Simulation summary

Na4Mn3TiSe8 (R-3m) | r2SCAN meta-GGA | formation energy -1.1 eV atom⁻¹
trigonal SnCd5S5Te (P3m1) | BEEF-vdW | formation energy -0.4 eV atom⁻¹
NbMo4Pt2Cu (P-4m2) | HSE06 hybrid DFT | formation energy -0.1 eV atom⁻¹
orthorhombic PtRhMo2 (Pmm2) | r2SCAN meta-GGA | formation energy -0.3 eV atom⁻¹
tetragonal ordered TiNiCuIn0.5Ga0.5 (P-4m2) | r2SCAN meta-GGA | formation energy -0.3 eV atom⁻¹
Ca2Au3Ga (Cm) | r2SCAN meta-GGA | formation energy -0.8 eV atom⁻¹
CsEuInTe3 (Cmcm) | r2SCAN+rVV10 | formation energy -1.2 eV atom⁻¹
tetragonal RuNb4Ta4 (I4/mmm) | r2SCAN meta-GGA | formation energy -0.2 eV atom⁻¹
triclinic Cu5Pt4Ge (P-1) | r2SCAN meta-GGA | formation energy -0.2 eV atom⁻¹
tetragonal AuTi2Zr (P42/mmc) | r2SCAN meta-GGA | formation energy -0.3 eV atom⁻¹
tetragonal Zn2Au4Ca (I4/mmm) | r2SCAN meta-GGA | formation energy -0.5 eV atom⁻¹
tetragonal Ni9FeTi2 (P4/mmm) | r2SCAN meta-GGA | formation energy -0.3 eV atom⁻¹
CeYCl3 (C2/m) | r2SCAN+U | formation energy -2.2 eV atom⁻¹
Pb3Bi(PO4)3 (Cc) | PBE+D3 | formation energy -1.9 eV atom⁻¹
orthorhombic Sc5As2 (Cmcm) | DFT (PBEsol) | formation energy -0.9 eV atom⁻¹
tetragonal In2ZnY (P4/mmm) | r2SCAN meta-GGA | formation energy -0.5 eV atom⁻¹
tetragonal Ru2TiGe (P4/mmm) | RPA@r2SCAN | formation energy -0.7 eV atom⁻¹
tetragonal TlFe6Ge (P4/mmm) | r2SCAN+rVV10 (remark: doubtful: it includes the strain energy of another functional's geometry) | formation energy 0.1 eV atom⁻¹
monoclinic Ni2Ca3As4 (C2/m) | r2SCAN meta-GGA | formation energy -0.9 eV atom⁻¹
orthorhombic CeSi (Pnma) | MS2 | formation energy -0.6 eV atom⁻¹
MgMnPd2 (P4/mmm) | r2SCAN meta-GGA | formation energy -0.6 eV atom⁻¹
monoclinic Ba2SiSe2S2 (P21/m) | SevenNet-l3i5 (machine-learned potential) | formation energy -1.5 eV atom⁻¹
β-Sr2GeN2 | r2SCAN+rVV10 | formation energy -0.9 eV atom⁻¹
orthorhombic CoBaF4 (Cmc21) | HSE06+D3 | formation energy -3.3 eV atom⁻¹